First-principles data

According to GFN1-xTB (tight binding), WZ gallium monoarsenide has a conventional cell volume of 96.31 Å³ and a number of atoms in the cell of 4.

According to r2SCAN+rVV10, B8 baria has a conventional cell volume (4 atoms) of 83.36 Å³ and a volume per atom of 20.84 Å³.

According to r²SCAN, TiCoH5 (Imm2) has a conventional cell volume (14 atoms) of 99.26 Å³ and a volume per atom of 7.090 Å³.

According to r²SCAN, InGaTeO6 (P312, No. 149) has a conventional cell volume (Z = 1) of 102.8 Å³.

According to PET-MAD-S 1.6 (machine-learned potential), Mg2Pb3S3Se2 (R-3m, No. 166) has a conventional cell volume (hexagonal axes) of 723.7 Å³ and a number of atoms in the cell of 30.

At the LDA level, PdAg3Zn4 (P4/mmm, No. 123) shows a conventional cell volume (8 atoms) of 114.6 Å³ and a volume per atom of 14.33 Å³.

At the optB88-vdW level, PbSi5C2Ge4 (Pm) (remark: doubtful: it relaxed to a cell whose proportions differ from the given one's by over 8%) shows a conventional cell volume (Z = 1) of 237.2 Å³ and a volume per atom of 19.77 Å³.

At the LDA level, Po3As2 (R-3m, No. 166) shows a conventional cell volume (hexagonal axes) of 436.9 Å³ and a number of atoms in the cell of 15.

According to PBEsol, Mo5Pd (P4/mmm, No. 123) has a conventional cell volume (Z = 1) of 91.65 Å³.

According to PBEsol, Zr3Ta5N6 (C2/m, No. 12) has a conventional cell volume (28 atoms) of 343.4 Å³.

According to r²SCAN, MoCrSi4 (P4/mmm, No. 123) has a conventional cell volume of 75.18 Å³ and a number of atoms in the cell of 6.

At the r²SCAN level, AlSnSbO6 (P312, No. 149) shows a conventional cell volume (9 atoms) of 95.94 Å³.

At the MACE-MPA-0 (machine-learned potential) level, KGdSn2O6 (P4/mmm, No. 123) shows a conventional cell volume of 135.3 Å³ and a number of formula units Z of 1.

At the r²SCAN level, LaRu2GeC (Cmcm, No. 63) shows a conventional cell volume of 332.6 Å³ and a number of atoms in the cell of 20.

At the PBE0 level, Gd(NO3)(OH)2 (P21, No. 4) shows a conventional cell volume of 185.9 Å³, a number of atoms in the cell of 18 and a volume per atom of 10.33 Å³.

According to MACE-MPA-0 (machine-learned potential), Ag9CuIn2Sn4 (Cm, No. 8) has a conventional cell volume (Z = 2) of 646.6 Å³.